First-principles data

crystal, space group, functional, remark, result
cesium sodium cadmium telluride CsNaCd₂Te₃, P222₁, r2SCAN+rVV10, -, conventional cell volume (Z = 2) 493.1 Å³
ZrVAs, Fmmm, SCAN+rVV10, -, conventional cell volume 394.2 Å³; number of formula units Z 8
TlVOF₄, P2₁/c, r2SCAN+rVV10, -, conventional cell volume 412.2 Å³; number of atoms in the cell 28
Bi₃S₃O₂, I4/mmm, PET-OMAD-S+D3(BJ) (machine-learned potential), -, conventional cell volume (32 atoms) 627.0 Å³
intermetallic AuAgZn₂, Fm3̄m, DFT (PBEsol), -, conventional cell volume (Z = 4) 243.1 Å³
scandium hafnium nitride Sc₂HfN, P6₃/mmc, DFT (r2SCAN), -, conventional cell volume (8 atoms) 139.4 Å³
LiNi2O4, Fd-3m, DFT (r2SCAN), -, conventional cell volume 514.1 Å³; number of formula units Z 8
CaLaAsSe, R3m, DFT (r2SCAN), -, "conventional cell volume (hexagonal axes, Z = 3) 340.6 Å³; volume per atom 28.39 Å³"
intermetallic ZrPdAl, Imma, AM05, -, conventional cell volume 200.9 Å³; number of atoms in the cell 12; volume per atom 16.74 Å³
ScPtCu2, P4/mmm, SevenNet-0 (machine-learned potential), doubtful: it relaxed to a cell whose proportions differ from the given one's by over 8%, conventional cell volume 59.50 Å³; number of atoms in the cell 4
intermetallic Fe₄GaAl₃, I4/mmm, DFT (r2SCAN), -, conventional cell volume 204.3 Å³; number of formula units Z 2
Lu6Zr13N20, R-3m, DFT (r2SCAN), -, "conventional cell volume (hexagonal axes, Z = 3) 1460 Å³"
silver gold selenide AgAuSe₂, C2/m, vdW-DF, doubtful: it relaxed to a cell whose proportions differ from the given one's by over 8%, conventional cell volume 212.4 Å³; number of formula units Z 2
intermetallic Mg₅Ag₃, Cmmm, DFT (PBEsol), -, conventional cell volume 296.3 Å³; number of atoms in the cell 16
yttrium platinum arsenide YPtAs, P6̄m2, DFT (r2SCAN), -, conventional cell volume 60.93 Å³; number of formula units Z 1
monoclinic BaBiO3, C2/m, SevenNet-0 (machine-learned potential), -, conventional cell volume (20 atoms) 344.5 Å³
lithium hafnium indium carbide LiHf₄InC₂, P6̄m2, DFT (r2SCAN), -, conventional cell volume 143.5 Å³; number of formula units Z 1; volume per atom 17.94 Å³
intermetallic Pt₂AgCu₅, Cmmm, DFT (PBE), -, conventional cell volume (Z = 2) 219.0 Å³
Ba₂FeTeO₆, I4/mmm, r2SCAN+U, -, conventional cell volume (20 atoms) 275.4 Å³
Mg₂Zn₃S₃Se₂, R3m, vdW-DF3-opt2, -, conventional cell volume (hexagonal axes) 662.6 Å³; number of atoms in the cell 30
intermetallic CuAg₅GaSn, Amm2, PET-OMat-S (machine-learned potential), -, conventional cell volume (Z = 2) 284.0 Å³; volume per atom 17.75 Å³
rock salt SrS, -, LAK, -, conventional cell volume 224.7 Å³; number of atoms in the cell 8
intermetallic CaCuBi, P4/nmm, DFT (PBEsol), -, conventional cell volume (6 atoms) 141.7 Å³
GeSiCSn, Pmm2, DFT (PBEsol), -, conventional cell volume (4 atoms) 71.25 Å³
Li2Cu, I4/mmm, DFT (r2SCAN), -, conventional cell volume (Z = 2) 86.82 Å³
L10 FeNi, P4/mmm, DFT (r2SCAN), -, conventional cell volume (2 atoms) 22.32 Å³
ThFe₂SiC, Cmcm, DFT (r2SCAN), -, conventional cell volume (Z = 4) 294.6 Å³
Ga₃AsTe₃, R3m, DFT (PBEsol), -, conventional cell volume (hexagonal axes) 548.8 Å³; number of formula units Z 3; volume per atom 26.13 Å³
Pd₅GeTe₂, I4/mmm, DFT (r2SCAN), -, conventional cell volume 304.5 Å³; number of atoms in the cell 16
C₂₆H₂₈CoF₂N₄O₁₀, P1̄, r2SCAN+rVV10, -, conventional cell volume (71 atoms) 644.7 Å³
Ra2PdO3, Immm, hybrid DFT (HSE06), -, conventional cell volume (12 atoms) 224.1 Å³
Pb2InIBr4, I4/mcm, r2SCAN+rVV10, -, conventional cell volume (Z = 4) 1030 Å³